formula & symmetry & method & unit cell volume [Å³] & number of formula units Z \\
\hline
Ca3PtAu2 & Cmmm, no. 65 & r2SCAN meta-GGA & 541.4 & 4 \\